* CdZnTe2(112) [zincblende (110)] covered by Bi2O2Te(103): r2SCAN+rVV10 work of separation 0.55 J/m², shortest distance across 1.96 Å
* YH3 (No. 225): r²SCAN absorption of a small sphere in water (400 to 700 nm) 13 μm²/μm³, absorption of a small sphere in water (700 to 1350 nm) 3.9 μm²/μm³
* Li8TaNb7O24 (No. 146), hydrogen in an interstitial position: HSE06 transition level above valence band (+1/0) 4.34 eV, transition level below conduction band (+1/0) 0.79 eV, transition level above valence band (0/-1) 4.73 eV, transition level below conduction band (0/-1) 0.40 eV
* Li4CuZnSnSb (No. 160), temperature: 300: Boltzmann equation in PET-MAD, on a structure that the potential relaxed and DFT didn't share of the lattice thermal conductivity that is tunnelling between modes at 300 K by the Boltzmann equation in a learned potential 7.19 %, share of the heat-carrying phonons' scattering that is by four-phonon collisions at 300 K by the Boltzmann equation in a learned potential 19.6 %, free path beyond which half of the heat is carried at 300 K by the Boltzmann equation in a learned potential 13.0 nm, lattice thermal conductivity along a at 300 K by the Boltzmann equation in a learned potential 3.33 W/(m K), lattice thermal conductivity along b at 300 K by the Boltzmann equation in a learned potential 3.33 W/(m K), lattice thermal conductivity along c at 300 K by the Boltzmann equation in a learned potential 3.38 W/(m K)
* NaGdSe2 (R-3m), at 600 K: r2SCAN+rVV10 frequency below which heat is carried (50%) 66 cm-1, frequency below which heat is carried (90%) 124 cm-1
* orthorhombic inverse perovskite Ca3GeO (No. 62), electrons as charge carriers: r2SCAN+SOC (remark: The undoped crystal's own electrons and holes change the coefficient by 10 μV/K or more up to 10¹⁸ per cm³ at 600 K and up to 10¹⁹ at 900 K, and the second set's often at heavier doping and lower temperature too. Those values hang on the gap, and on giving electrons and holes the same relaxation time. r2SCAN usually makes a gap too narrow. HSE06 gives these bands a gap of 0.65 eV) Seebeck coefficient at 600 K (doping 1e+18 per cm³) -336 μV/K, Seebeck coefficient at 600 K (doping 1e+19 per cm³) -275 μV/K, Seebeck coefficient at 600 K (doping 1e+20 per cm³) -119 μV/K, Seebeck coefficient at 600 K (doping 1e+21 per cm³) -42 μV/K
* CaGaGe (No. 194): r²SCAN bulk modulus 55 GPa
* MgZnS2 (No. 122): HSE06 lowest optical phonon at the zone centre (negative if imaginary) 103.4 cm⁻¹
* Cu2HgSiSe3S (Cm), P on Si's site, in the growth that favours it most: r2SCAN with HSE06 band edges formation energy with Fermi level in mid gap 1.21 eV
* BaIrSi (No. 64): r²SCAN shear modulus 25.2 GPa, Young's modulus 68.2 GPa, Poisson ratio 0.35, density 7.51 g/cm³, hydrostatic bulk modulus 67.5 GPa, universal anisotropy index 3.4
* Sc2CoGeSi (C2/m): r²SCAN (remark: metallic, and in good metals electrons carry most of the heat) bulk over shear modulus 1.49, longitudinal sound speed 6.59 km/s, transverse sound speed 3.92 km/s, mean sound speed 4.34 km/s, Debye temperature 508 K, minimum lattice thermal conductivity 1.2 W/(m K)
* PbZrCl6 (No. 12): r2SCAN+rVV10 field gradient Vzz (Pb) -12.6 ×10²¹ V/m², field gradient's asymmetry (Pb) 0.35, field gradient Vzz (Zr) -1.01 ×10²¹ V/m², field gradient's asymmetry (Zr) 0.32, quadrupole coupling size (Zr) 4.29 MHz, highest NQR line (Zr) 1.26 MHz
* Zn2SnSiN4 (No. 31), antisite zinc on the tin sublattice: r2SCAN with HSE06 band edges (remark: further charges may be stable) transition level above valence band (-1/-2) 1.03 eV, transition level below conduction band (-1/-2) 1.52 eV
* CeZnB5O10 (No. 14): r2SCAN+U mean electron effective mass 40.00 electron masses
* ScTiMo2C3 (No. 8): r²SCAN (remark: metallic, and in good metals electrons carry most of the heat) bulk over shear modulus 1.70, longitudinal sound speed 7.47 km/s, transverse sound speed 4.29 km/s, mean sound speed 4.76 km/s, Debye temperature 616 K, minimum lattice thermal conductivity 1.7 W/(m K)
* Na2ZnGe (No. 63): r²SCAN formation energy -0.20 eV per atom